| formula | symmetry | system | functional | remark | defect formation enthalpy ΔHf [eV] |
|---|---|---|---|---|---|
| C₁₀H₁₄Cl₄CoN₄ | #15 | neutral v_{Cl} center, 8f site at (0.1, 0.05, 0.63), Cl-rich conditions | r²SCAN+rVV10 | - | 3.51 |
| Ca2AuAg | Fm-3m | neutral Ag vacancy, 32-atom cell, from the pure elements | MS0 | doubtful: it includes the strain energy of another functional's geometry | 0.50 |
| Sc₅Ni₂Sn | #69 | neutral v_{Sc} center (3-fold site), 32-atom supercell, referenced to the pure elements | HSE06 | doubtful: it includes the strain energy of another functional's geometry | 1.88 |
| HfPt₇ | #12 | neutral Nᵢ center, 32-atom supercell, Pt-rich conditions | PBEsol | - | 2.73 |
| Mg3Ag4Al | R-3m | neutral Al-on-Ag antisite (next to 6 Ag, 1 Al and 7 Mg), 32-atom cell, from the pure elements | HSE06 | doubtful: it includes the strain energy of another functional's geometry | 0.75 |
| CdP₂H | #15 | neutral v_{Cd} center, in the cadmium-rich limit | r²SCAN | - | 2.14 |
| MnCo₂Ga₄ | #123 | neutral v_{Mn} center, in the manganese-rich limit | r²SCAN | - | 0.48 |
| BaSb2P | C2/m | neutral Ba vacancy, 32-atom cell, from the pure elements | HSE06 | doubtful: it includes the strain energy of another functional's geometry | 4.42 |
| LaRu₂SiAs | #107 | neutral v_{As} center, 25-atom supercell, referenced to the pure elements | HSE06 | doubtful: it includes the strain energy of another functional's geometry | 5.21 |
| Fr₂TlTaO₄ | #44 | neutral v_{Ta} center, 32-atom supercell, referenced to the pure elements | PBEsol | - | 15.85 |
| NbWO₄ | #109 | neutral v_{W} center, 36-atom supercell, referenced to the pure elements | PET-OMAD-S (machine-learned potential) | - | 1.11 |
| strontium thioaluminate (SrAl₂S₄) | #66 | neutral v_{S} center (site 2 of 2), 28-atom supercell, referenced to the pure elements | optPBE-vdW | - | 3.86 |
| ScRhIn₅ | #123 | neutral In_{Sc} center, 28-atom supercell, referenced to the pure elements | PBEsol | - | 2.50 |
| Ca9In3O2 | C2/m | neutral O vacancy, O-rich | r²SCAN | - | 6.90 |
| GaAl₂PSb₂ | #8 | neutral Sb_{P} center, 30-atom supercell, referenced to the pure elements | PBEsol | - | 0.70 |
| Zr₆ZnSb₂ | #157 | neutral Hᵢ center, 27-atom supercell, referenced to the pure elements | PET-MAD-S 1.6 (machine-learned potential) | - | -0.75 |